DFT results

[BEEF-vdW] TiPd3Zn2 (P4/mmm, tetragonal): net spin moment = 0.10 μB/atom
[LAK] MnCu (P4/mmm, tetragonal): net spin moment = 0.00 μB/atom
[r2SCAN] Tl5Cu4S4 (I4/m): net spin moment = 0.00 μB/atom
[r2SCAN] CaBi2SiO6 (P21, monoclinic): net spin moment = 0.00 μB/atom